First-principles data

InAu<sub>3</sub>Mn in P2<sub>1</sub>/m / r2SCAN / energy above hull: 79 meV/atom / cohesive energy: 3.39 eV/atom / states at Fermi level: 0.32 per eV per atom / unenhanced Sommerfeld coefficient: 3.75 mJ/(mol K²) / density: 13.41 g/cm³ / formation energy with spin-orbit coupling: -0.218 eV/atom